Simulation summary

[DFT-PBEsol] Mg2TaN3, (100)-oriented film, about 10 Å thick ({11-20} on the underlying hexagonal axes): ionization energy = 4.79 eV
[DFT-r2SCAN] MgMoRh2 in P4/mmm: shear modulus = 97.3 GPa, Young's modulus = 247 GPa, Poisson ratio = 0.27, density = 9.22 g/cm³, hydrostatic bulk modulus = 175 GPa, universal anisotropy index = 0.57
[DFT-r2SCAN] FeIr4 in I4/m: sizes of spin moments (with spin-orbit coupling, Fe) = 3.17 μB
[DFT-PBEsol] Zr2PdSi2 in Immm: elastic Debye temperature = 489.9 K
[r2SCAN+rVV10 shifted to the HSE06 gap] Na2LiZnBr5 in Cmc21: onset of direct absorption at 1 per μm = 4.68 eV, calculated onset above band gap = 0.10 eV, onset of direct absorption at 10 per μm = 5.83 eV, direct absorption at 589 nm = 0.00 per μm, efficiency of an ideal solar cell 0.5 μm thick by direct absorption = 0.0 %
[r2SCAN + SOC] Zn2NF in Pna2_1, free holes: highest power factor over relaxation time (300 K) = 15 ×10¹⁰ W/(m K² s), highest power factor over relaxation time (600 K) = 30 ×10¹⁰ W/(m K² s), highest power factor over relaxation time (900 K) = 38 ×10¹⁰ W/(m K² s)
[DFT-PBEsol] HfTi3Ga2N2 in P3m1: bulk modulus = 169 GPa
[G0W0 and the Bethe-Salpeter equation, for the lowest exciton, which may be dark or indirect] AsI3 in R-3, on the r2SCAN+rVV10 structure (remark: estimated for the indirect exciton, with the direct one at 2.97 eV): calculated optical gap = 2.90 eV; vs experiment: band gap 2.31 eV (90 K, indirect, optical absorption)
[DFT-HSE06] Bi2Si2O7(110) surface in C2/m, 11.1 Å film: surface ionization energy = 7.04 eV
[DFT-r2SCAN] Pd2Zn in I4/mmm: formation energy = -0.47 eV per atom
[DFT-r2SCAN] Ba2RuCoO6 in Fm-3m: density of states within about 0.2 eV of the Fermi level = 0.502 states/eV per atom, spin polarisation near the Fermi level = -25.90 %, largest spin moment on one atom = 2.963 μB
[MVS] La2OS2 in Cmc2_1: electron effective mass = 0.66 electron masses